Crystal	Space group	Functional	Hyperbolic bandwidth [eV]	Average interband ε₂ between 800 and 2500 nm
CaCu5-type YFe5	-	DFT-r2SCAN	0.00	34
Fe2MnGa	I4/mmm, no. 139	DFT-r2SCAN	0.00	29
TiTa5C6	C2/m	DFT-r2SCAN	0.00	11
Ca2Cu3ZnGe4	P-4m2	DFT-r2SCAN	0.00	26
LaAg2GaAl	P4/nmm, no. 129	DFT-r2SCAN	0.00	34
CaAl12	I4/mmm	DFT-r2SCAN	0.00	96
C14 TiCr2	P63/mmc, no. 194	DFT-r2SCAN	0.00	56
Ir3Zn2Ga2	R-3m	DFT-r2SCAN	0.00	44
YCuSi	P-6m2	DFT-r2SCAN	0.00	29
Ca2MgAg	Amm2	DFT-r2SCAN	0.00	29
CaPt2Al3	C2/m, no. 12	DFT-r2SCAN	0.00	52
RhPtIn4	P4/mmm, no. 123	DFT-r2SCAN	0.00	22